DFT results

Q: What does r2SCAN+rVV10 give for a Fm$\bar{3}$m NaBr(100)/P$\bar{4}$3m Cu$_3$TaTe$_4$(100) junction?
A: The interfacial work of separation is 0.477 J/m^2, the shortest nearest-neighbor distance across the interface is 2.62 Å and the interface dipole barrier is -0.321 eV.

Q: What does hybrid DFT (HSE06) give for CuLuCaS$_3$ in Cmcm, orthorhombic?
A: The magnetic moment is 0.00 μB per atom.

Task: estimate the r2SCAN+rVV10 result for GaAgSe$_2$(110) surface in Pmn2$_1$, orthorhombic (Ga (out of GaSe) termination above Se (out of GaSe) and Se).
Answer: E$_{surf}$ 0.39 J/m^2

Task: estimate the DFT (r2SCAN) result for Sn$_4$NiCa in Cmcm, orthorhombic.
Answer: reflectivity for light of wavelength 450 nm 63 %, reflectivity for light of wavelength 550 nm 64 %, reflectivity for light of wavelength 633 nm 66 % and reflectivity for light of wavelength 650 nm 66 %

Q: What does r2SCAN+rVV10 give for SrSb$_2$F$_{12}$ in P$\bar{1}$, triclinic?
A: The Sr rms displacement from equilibrium along a, ⟨u_a²⟩^(1/2), at 298 K is 0.120 Å, the r.m.s. amplitude of vibration of strontium parallel to the b axis at 298 K is 0.125 Å, the rms displacement of Sr along c at 298 K is 0.122 Å, the Sb rms displacement from equilibrium along a, ⟨u_a²⟩^(1/2), at 298 K is 0.100 Å, the r.m.s. amplitude of vibration of antimony parallel to the b axis at 298 K is 0.097 Å and the rms displacement of Sb along c at 298 K is 0.100 Å.

Q: What does RPBE give for Rh$_5$Sr$_2$B$_4$(010) surface in Fmmm, orthorhombic?
A: The adsorption energy of atomic hydrogen at the GGA-RPBE level is -0.88 eV, the adsorption energy of atomic sulfur at the GGA-RPBE level is -2.51 eV and the difference in energy of adsorption (H minus S) at the GGA-RPBE level is 1.63 eV.

Q: What does DFT (r2SCAN) give for Ti$_3$InN$_2$ in P6$_3$/mmc, hexagonal?
A: The B$_0$ is 179 GPa.

Q: What does DFT (r2SCAN) give for NiMgSi$_2$ in P2$_1$/m, monoclinic?
A: The real part ε$_1$ of the complex permittivity for 633 nm light is 6.3 and the optical dielectric constant (imaginary part, 633 nm) is 15.

Q: What does r2SCAN+rVV10 give for I4/mmm MoSi2(001) on Cmc21 Si2N2O(110) (remark: this method failed a lab check: work of separation)?
A: The interfacial work of separation is 2.22 J/m^2.

Q: What does dielectric-dependent PBE0 give for amorphous Hf0.7Ti0.3O2 on Ge (remark: a learned potential made the glass; this method failed its lab check)?
A: The calculated energy gap of the insulator is 5.291 eV.

Task: estimate the DFT (r2SCAN) result for Be2C in Fm-3m.
Answer: c$_V$(298 K) 1.25 J g⁻¹ K⁻¹

Q: What does DFT (r2SCAN) give for Mg10Si3O14(OH)4 in Pnnm?
A: The energy separation between the two highest valence bands is 0.00 eV.

Task: estimate the AM05 result for Sn$_3$In in I4/mmm, tetragonal.
Answer: mean carrier speed at the Fermi energy 12.72 10⁵ m/s, Drude ħω_p (rms average over x, y and z) 9.959 eV, bare in-plane plasma frequency ω$_p$,ab 9.634 eV, free-carrier plasma energy in the c direction 10.58 eV, mean ρ$_0$ × λ over crystal directions 7.261 10⁻¹⁶ Ω m² and in-plane ρ$_0$ × λ (⊥ c) 7.757 10⁻¹⁶ Ω m²

Q: What does r2SCAN+rVV10 give for ZnCd$_3$Se$_4$(103) surface in I$\bar{4}$2m, tetragonal?
A: The E$_{surf}$ is 0.66 J/m^2.

Q: What does r2SCAN+rVV10 give for a 2D slab of α-SnO in P4/nmm, tetragonal (1-layer slab)?
A: The surface electron affinity (EA) is 2.45 eV.
Experiment gives SnO (P4/nmm) a surface electron affinity of 3.8 eV (printed film about 4 nm thick, UPS).

Task: estimate the r2SCAN+rVV10 result for NiSr$_3$Ba in Pmn2$_1$, orthorhombic.
Answer: nickel site moment 0.16 Bohr magnetons

Q: What does hybrid DFT (HSE06) give for YO$_2$H$_2$Br in P2$_1$/m, monoclinic?
A: The calculated direct band gap is 5.17 eV, the calculated E$_{gap}$ with SO coupling is 5.04 eV and the calculated E$_g$^dir (with SOC) is 5.04 eV.

Q: What does r2SCAN+U give for ZnTiMo(PO4)3 in R3c?
A: The elastic stiffness C11 is 217 GPa, the elastic stiffness C12 is 124 GPa, the elastic stiffness C13 is 97.9 GPa, the elastic stiffness C33 is 174 GPa, the elastic stiffness C44 is 37.5 GPa and the elastic stiffness C14 is -0.5 GPa.

Task: estimate the DFT (r2SCAN) result for ZnCdPt$_2$ in P4/mmm, tetragonal.
Answer: average partial charge on platinum by Bader partitioning -0.63 e, average partial charge on cadmium by Bader partitioning 0.58 e and average partial charge on zinc by Bader partitioning 0.68 e

Task: estimate the DFT (r2SCAN) result for Ti5SnSi2 in I4/mcm.
Answer: B$_0$ 125 GPa

Q: What does DFT (r2SCAN) give for IrNi$_3$Sc$_2$Ge$_4$ in P$\bar{4}$m2, tetragonal?
A: The ρλ product along the least favorable axis is 14.7 ×10⁻¹⁶ Ω m².

Task: estimate the DFT (r2SCAN) result for BaZr6Nb2Sb4S24 in P-31m.
Answer: magnetic moment 0.00 μB per atom

Task: estimate the HISS result for PbSiP$_2$ in I$\bar{4}$2d, tetragonal.
Answer: calculated minimum direct band gap 0.937 eV

Task: estimate the r2SCAN+rVV10 and r2SCAN result for Al$_4$P$_6$S$_{18}$ in C2, monoclinic.
Answer: peak electromechanical coupling k² of the shear thickness mode 0.2 %, largest effective transverse piezoelectric coefficient of a clamped film 0.13 C m⁻² and highest piezoelectric harvester figure of merit 0.17 GPa

Task: estimate the DFT (r2SCAN) result for Cu$_4$Gd$_4$Rb$_2$S$_9$ in C2/m, monoclinic.
Answer: modulus of rigidity 34.4 GPa, Young modulus 86.1 GPa, Poisson's coefficient ν 0.25, density ρ 5.29 g cm⁻³, bulk modulus 57.7 GPa and universal elastic anisotropy index 0.23

Q: What does rev-vdW-DF2 give for BiSbSeTe$_2$ in R3m, rhombohedral?
A: The orientationally averaged effective hole mass (harmonic average) is 0.135 m0.

Q: What does optB86b-vdW give for perovskite ScLaO$_3$?
A: The ΔE$_f$ is -3.75 eV atom⁻¹.

Q: What does DFT (PBEsol) give for PdFe$_4$Ta in F$\bar{4}$3m, cubic?
A: The lowest optical phonon frequency at Γ (imaginary shown as negative) is 148.0 cm^-1.

Task: estimate the PBE+D3 result for orthorhombic GeS in Pnma (remark: D3 may have made this false).
Answer: ΔE$_f$ -0.35 eV atom⁻¹
As measured, it has a formation enthalpy of -69 kJ/mol (298 K).

Task: estimate the r2SCAN+rVV10 result for a P6$_3$/mmc Ti$_3$AlC$_2$(0001)/P6$_3$mc AlN(10$\bar{1}$0) junction, lattice match 4.
Answer: shortest nearest-neighbor distance across the interface 2.10 Å and interface dipole barrier 1.31 eV

Task: estimate the DFT (r2SCAN) result for Ti$_3$GeN$_2$ in P6$_3$/mmc, hexagonal.
Answer: atomic volume 11.6 Å3/atom

Q: What does hybrid DFT (HSE06) give for holes trapped by the film itself in amorphous InGaZnO$_4$ (average over sites) (remark: this method missed its lab check; a learned potential made the glass)?
A: The vertical transition level (+1 → 0) relative to the valence band maximum is 2.09 eV and the vertical charge transition level below the CBM, charge +1 to 0 is 0.60 eV.